monoclinic Y-Co-Ga compound Y₃Co₄Ga₂ (C2/m) | r2SCAN | Ga 4p PDOS per atom integrated over occupied states 2.7 | gallium 4p band centre (filled states only, Fermi level at zero) -2.82 eV
monoclinic Rb₂(NH₃)₂C₂ (C2/m) | r2SCAN | H 1s PDOS per atom integrated over occupied states 0.5 | centroid of the occupied H 1s PDOS (E_VBM = 0) -6.99 eV